| compound | space group | theory | result |
|---|---|---|---|
| Si3Ge2Sn | P3m1 | PET-OMat-S (machine-learned potential) | volume of the unit cell 143.3 Å³; number of atoms in the cell 6 |
| K2RuF6 | P-3m1 | DFT-LDA | cell volume 116.2 Å³; number of atoms in the cell 9 |